[r2SCAN] Co3PtN (Pm-3m), elements: metals: energy of the cheapest swap of two unlike atoms = 1.75 eV
[r2SCAN+SOC] ordered Hg₀.₂₅Cd₀.₇₅S (P4̄3m, cubic), hole-type charge carriers (remark: The undoped crystal's own electrons and holes change the coefficient by 10 μV/K or more up to 10¹⁸ per cm³ at 900 K, and the second set's often at heavier doping and lower temperature too. Those values hang on the gap, and on giving electrons and holes the same relaxation time. r2SCAN usually makes a gap too narrow. HSE06 gives these bands a gap of 1.65 eV): Seebeck coefficient at 600 K (doping 1e+18 per cm³) = 686 μV/K, Seebeck coefficient at 600 K (doping 1e+19 per cm³) = 488 μV/K, Seebeck coefficient at 600 K (doping 1e+20 per cm³) = 292 μV/K, Seebeck coefficient at 600 K (doping 1e+21 per cm³) = 119 μV/K
[r2SCAN+rVV10] Pnma SrCaSn(100) on P63/mmc MoTe2(0001): work of separation = 0.542 J/m², shortest distance across = 3.23 Å, interface dipole = -1.81 eV
[r2SCAN+rVV10] Cl₂RbTl (P4/mmm, tetragonal): energy above hull = 1 meV/atom, cohesive energy = 3.20 eV/atom, density = 5.31 g/cm³, formation energy with spin-orbit coupling = -1.703 eV/atom
[r2SCAN] Ca2Sc4Bi3O2 (I4/mmm): mean interband ε2 from 800 to 2500 nm = 13
[LDA (VWN)] BaMgIn3 (I-4m2), -0.5% biaxial strain in the (001) plane: density of states within about 0.2 eV of the Fermi level = 0.332 states/eV per atom
[r2SCAN+SOC] La₂O₇ScTa (Imma, orthorhombic), negative charge carriers (e⁻): Seebeck coefficient at 900 K (doping 1e+18 per cm³) = -736 μV/K, Seebeck coefficient at 900 K (doping 1e+19 per cm³) = -538 μV/K, Seebeck coefficient at 900 K (doping 1e+20 per cm³) = -339 μV/K, Seebeck coefficient at 900 K (doping 1e+21 per cm³) = -143 μV/K
[r2SCAN with HSE06 band edges] rubidium tungstate (Rb₂WO₄) (C2/m, monoclinic), strontium dopant on a rubidium site, Wyckoff position 4i (0.34, 0, 0.26): zero phonon line (hole capture at charge 0) = 5.31 eV, relaxation energy (hole capture at charge 0) = 1.52 eV, mean phonon energy (hole capture at charge 0) = 55 meV, classical barrier to nonradiative capture (hole capture at charge 0) = 2.35 eV, emission peak if radiative (hole capture at charge 0) = 3.79 eV, emission width at 300 K (hole capture at charge 0) = 0.77 eV
[r2SCAN with HSE06 band edges] scheelite-type F₄SrZn, hydrogen in an interstitial position, optimal growth conditions for forming the defect: formation energy with Fermi level at valence band top (charge +1) = -3.39 eV, formation energy with Fermi level at valence band top (charge -1) = 7.20 eV
[r2SCAN+SOC] CuBe2GaSe4 (I-42m), holes: highest power factor over relaxation time (300 K) = 13 ×10¹⁰ W/(m K² s), highest power factor over relaxation time (600 K) = 41 ×10¹⁰ W/(m K² s), highest power factor over relaxation time (900 K) = 63 ×10¹⁰ W/(m K² s)
[r2SCAN+rVV10] O₇SeTe₂ (Pmn2₁, orthorhombic), (100)-oriented surface, terminated by O (out of TeO) over Te (out of TeO), O, SeO₃, O, TeO, TeO and O, from the bulk band edges: surface electron affinity = 3.43 eV
[r2SCAN] AuNSr₂ (Cmcm, orthorhombic): mean Bader charge (Sr) = 1.39 e, mean Bader charge (Au) = -0.86 e, mean Bader charge (N) = -1.92 e
[r2SCAN] In₄Pd₃Ru (P4/mmm, tetragonal): unscreened plasma energy of free electrons = 5.59 eV, least unscreened plasma energy over polarisations = 4.58 eV, lowest plasmon = 11.73 eV, plasmonic quality −ε1/ε2 at 633 nm = 0.56, sunlight absorbed by an opaque piece = 39 %, daylight through a 10 nm film = 41 %
[HSEsol] AgAl₇ (R3̄m, rhombohedral), (112̄0)-oriented surface, 5.7 Å thick: computed band gap = 0.00 eV
[r2SCANh] MgO₇W₂ (P2₁/m, monoclinic): volume = 13.8 Å³/atom
[r2SCAN and r2SCAN+rVV10] S₂Sb₂Se (C2/m, monoclinic): electronic permittivity = 10.6, ionic permittivity = 32.3, refractive index = 3.26, birefringence = 1.197, reflectance below the gap = 0.282, electronic polarisability = 24.1 Å³ per formula unit
[r2SCAN+rVV10] Pnma NiGe(101) on I41/amd Sn(100): work of separation = 1.89 J/m², shortest distance across = 2.58 Å, contact potential = 0.66 eV
[LDA] InMg₂Sr (F4̄3m, cubic) (remark: without LO-TO splitting): highest zone-center phonon frequency = 204 cm-1
[r2SCAN] Ce3NiPt2Pb2Sn (Amm2), 119Sn Mössbauer spectrum: isomer shift against CaSnO3 or SnO2 (Sn) = 1.82 mm/s, quadrupole splitting (Sn) = 0.74 mm/s, field gradient Vzz (Sn) = -8.06 ×10²¹ V/m², field gradient's asymmetry (Sn) = 0.82
[GW (G₀W₀@r2SCAN)] K2NiF4-type Ba₂O₄Zr: computed band gap = 5.20 eV
[r2SCAN+U+rVV10] BrF₄FeHg (C2/m, monoclinic): electron mass within layers = 43 m_e, electron density of states mass = 22 m_e, effective density of conduction states at 300 K = 2.5e+21 per cm³, distance to the next conduction band of its spin = 0.08 eV, hole mass = 1.5 m_e, hole mass within layers = 2.2 m_e
[r2SCAN+rVV10] C₁₆H₃₂CuN₁₄O₆ (P1̄, triclinic): mean Bader basin volume (Cu) = 10.5 Å³, mean Bader basin volume (C) = 7.5 Å³, mean Bader basin volume (O) = 18.7 Å³, mean Bader basin volume (N) = 12.5 Å³, mean Bader basin volume (H) = 5.0 Å³
[r2SCAN] Mg2Sn9O13 (C2/m): width of the clear window above the lowest plasmon = 0.00 eV, width of the hyperbolic range of photon energy = 1.02 eV, chroma C* = 14, lightness L* = 67, redness a* = -8, yellowness b* = 12
[r2SCAN] Cu₅La₂Zn (Cmcm, orthorhombic): mean Bader basin volume (La) = 22.2 Å³, mean Bader basin volume (Cu) = 16.6 Å³, mean Bader basin volume (Zn) = 21.4 Å³
[PBEsol+DMFT] Pt3Ni4Cu (I4/mmm), at 15 GPa: computed band gap = 0.00 eV
[r2SCAN] Au₈In (I4/mmm, tetragonal): states at the Fermi level per eV per atom of its element (Au 5d) = 0.090, states at the Fermi level per eV per atom of its element (In 5s) = 0.12, states at the Fermi level per eV per atom of its element (In 5p) = 0.45
[r2SCAN+rVV10] Ag₅SiTe₆ (C2/m, monoclinic): computed band gap with spin-orbit coupling = 0.00 eV
[r2SCAN] CoGeTh (Cmcm, orthorhombic): colour CIELAB (L*) = 73, colour CIELAB (a*) = -1, colour CIELAB (b*) = 0.00, colour CIELAB (C*) = 1
[r2SCAN+D3(BJ)] BrH₂La (R3̄m, rhombohedral): lowest optical phonon at the zone centre (negative if imaginary) = 42.19 cm⁻¹
[PBEsol0] C₂N₂S (Cmce, orthorhombic): computed band gap = 5.86 eV
[r2SCAN] Co7H (R-3m): density = 8.77 g/cm³, cohesive energy = 4.39 eV/atom, states at Fermi level = 0.59 per eV per atom
[r2SCAN+rVV10] chromium disulfide (CrS₂) (P3̄m1, trigonal): interband ε2 (0.5 eV) = 24, interband ε2 (0.75 eV) = 16, interband ε2 (1 eV) = 15, interband ε2 (1.25 eV) = 13, interband ε2 (1.5 eV) = 7.0, interband ε2 (2 eV) = 6.8